First-principles data

1. AuFeBa2O6 in No. 225, transition: Néel: r2SCAN linear response, mean field mean-field Néel temperature by linear response 433 K